Calculated properties

N12 gives cubic RbCdIrH₆ in F-43m a conventional cell volume (36 atoms) of 414.1 Å³ and a volume per atom of 11.50 Å³. PET-MAD-S 1.6 (machine-learned potential) predicts that tetragonal Zr₃Nb₂C₅ in I4/mmm has a conventional cell volume of 245.2 Å³, a number of atoms in the cell of 20 and a volume per atom of 12.26 Å³. DFT (PBEsol) gives Cd3SSe2 in P3m1 a conventional cell volume of 161.0 Å³ and a number of formula units Z of 1. HSE06 hybrid DFT predicts that trigonal Sr₂MgF₆ in P-3m1 has a conventional cell volume (9 atoms) of 114.5 Å³. HSE06 hybrid DFT gives triclinic HfScAu₈Zn₂ in P-1 a conventional cell volume (12 atoms) of 210.6 Å³. r2SCAN+rVV10 gives rhombohedral Li₂Mg₃Si₂ in R3m a conventional cell volume (hexagonal axes, Z = 3) of 380.5 Å³. DFT (PBEsol) gives orthorhombic Al₃InO₄ in Amm2 a conventional cell volume of 224.6 Å³ and a number of formula units Z of 2. revTPSS gives tetragonal CsRb₂KH₄ in P4/mmm a conventional cell volume (8 atoms) of 222.8 Å³ and a volume per atom of 27.85 Å³. r2SCAN meta-GGA predicts that monoclinic HgCdO₂ in Cm has a conventional cell volume of 636.0 Å³, a number of atoms in the cell of 40 and a volume per atom of 15.90 Å³. r2SCAN+rVV10 gives monoclinic SnCO₂Cl in C2/m a conventional cell volume of 340.5 Å³ and a number of atoms in the cell of 20. r2SCAN meta-GGA predicts that hexagonal MgScAu₂Si₂ in P-6m2 has a conventional cell volume (Z = 1) of 104.8 Å³. DFT (PBE) predicts that zinc-blende cadmium sulfide has a conventional cell volume of 209.7 Å³, a number of formula units Z of 4 and a volume per atom of 26.21 Å³. PET-OMAD-S+D3(BJ) (machine-learned potential) predicts that triclinic Sb₂S₇ in P-1 has a conventional cell volume (Z = 2) of 407.3 Å³ and a volume per atom of 22.63 Å³. DFT (PBEsol) predicts that rhombohedral Si₂CGe in R3m has a conventional cell volume (hexagonal axes) of 178.4 Å³ and a number of formula units Z of 3. DFT (PBEsol) gives monoclinic CdHg₂ZnTeS₃ in Cm a conventional cell volume of 410.4 Å³ and a number of formula units Z of 2. BEEF-vdW predicts that triclinic Hf₂Se₄I₃Br in P1 has a conventional cell volume (10 atoms) of 342.3 Å³ and a volume per atom of 34.23 Å³. r2SCAN+rVV10 predicts that C14H24Si2 in C2/m has a conventional cell volume (80 atoms) of 758.6 Å³. r2SCAN+rVV10 predicts that monoclinic YPSe₃ in Pc has a conventional cell volume (20 atoms) of 500.8 Å³. HSE06 hybrid DFT predicts that trigonal germanium dioxide in P-31m has a conventional cell volume (Z = 3) of 81.81 Å³ and a volume per atom of 9.090 Å³. r2SCAN meta-GGA predicts that tetragonal Ti₃V₂Zn in P4/mmm has a conventional cell volume of 95.40 Å³, a number of atoms in the cell of 6 and a volume per atom of 15.90 Å³. PBE+U gives tetragonal Cs₂FeF₄ in I4/mmm a conventional cell volume of 285.6 Å³ and a number of formula units Z of 2. PET-OMAD-S (machine-learned potential) predicts that cubic Sr₃CaPb₁₂ in Im-3m has a conventional cell volume of 955.3 Å³ and a number of formula units Z of 2. r2SCAN meta-GGA gives Rb2KNbOF5 in I4mm a conventional cell volume of 374.2 Å³ and a number of atoms in the cell of 20. DFT (PBEsol) gives pyrite-type palladium diselenide a conventional cell volume (Z = 4) of 232.7 Å³.